Computed values

Q: What does r2SCAN+rVV10 give for CdInSbTe (space group No. 160) (at 300 K)?
A: The median mean free path of heat-carrying phonons is 110 nm, the median heat-carrier speed is 1.7 km s⁻¹ and the median phonon lifetime (heat-carrying modes) is 55 ps.

Q: What does r2SCAN give for LaPd3Al2 (space group No. 63)?
A: The 3p-projected electron count per Al site in the occupied bands is 2.2 and the band center ε_3p − E_F of occupied Al states is -3.24 eV.

Task: estimate the HSE06 result for Ge on Al's site next to Zr on Al's site in wurtzite AlN (space group P63mc).
Answer: association energy for p-type limit, E_F = E_v (energy cost of separating the pair) -0.55 eV, association energy for E_F = E_v + E_g/2 (energy cost of separating the pair) -0.55 eV and association energy for neutral defects (energy cost of separating the pair) 1.49 eV

Q: What does r2SCAN give for Pt6CuZn3 (space group No. 11)?
A: The minimum Pt–Cu interatomic distance is 2.56 Å, the minimum Pt–Zn interatomic distance is 2.59 Å and the shortest Pt–Pt bond length is 2.70 Å.

Task: estimate the r2SCAN result for LaMg3Si2 (space group No. 12).
Answer: plasma frequency ω_p 2.09 eV, rms band velocity at the Fermi level 3.80 ×10⁵ m/s, figure of merit ρ_0λ 45.5 ×10⁻¹⁶ Ω m², minimum unscreened plasma frequency 1.34 eV, max. plasma freq. 2.43 eV and product of resistivity and electron mean free path along the most favourable axis 35.2 ×10⁻¹⁶ Ω m²

Q: What does r2SCAN+rVV10 give for TlFeUSe3 (space group No. 63)?
A: The 6s-projected electron count per Tl site in the occupied bands is 1.9, the band center ε_6s − E_F of occupied Tl states is -5.45 eV, the 6p-projected electron count per Tl site in the occupied bands is 0.9, the 3d-projected electron count per Fe site in the occupied bands is 6.5, the band center ε_3d − E_F of occupied Fe states is -3.35 eV and the 6d-projected electron count per U site in the occupied bands is 2.6.

Task: estimate the r2SCAN result for La4MgAg5 (space group P4/mmm).
Answer: optical reflectivity R at 450 nm 52 %, optical reflectivity R at 550 nm 60 %, optical reflectivity R at 633 nm 62 % and optical reflectivity R at 650 nm 61 %

Task: estimate the r2SCAN+U result for KPbMoF6 (space group No. 163).
Answer: ΔH_f -2.8 eV per atom